DFT results

crystal; symmetry; theory; remark; result
CoAg2Al5; P-3m1; MS2; another spin order may be lower; total magnetic moment 1.01 μB/formula unit
GdAgHg4Cd6Te6Se6; P1; r2SCAN+rVV10; the magnetic order is undecided; magnetic moment per formula unit 7.00 μB
Cu2Cr5Se8; Pm; r2SCAN+rVV10; -; net moment 16.00 μB/formula unit
SrCaRu2O6; P4/mmm; PBE; "doubtful; another spin order may be lower"; magnetic moment 3.54 μB per formula unit
DyPtSn; P-62m; r2SCAN; 4f moments left out; magnetic moment per formula unit 0.00 μB
RuV2O5; Pc; r2SCAN+U; -; total spin moment 3.00 μB per formula unit
CuGaSe2; P-4m2; r2SCAN; -; total magnetic moment per formula unit 0.00 μB
FeCuSi2; Pmn21; PBEsol; another spin order may be lower; net magnetic moment 0.94 μB/formula unit
olivine-type Mg2SnS4; -; r2SCAN; -; total magnetic moment per formula unit 0.00 μB
BiScO4; P2/c; HSE06; -; net magnetic moment 0.00 μB per formula unit
CaZnSn; P63mc; PBE; -; total spin moment per formula unit 0.00 μB
HfTiAu2; P4mm; r2SCAN; -; magnetic moment 0.00 μB/formula unit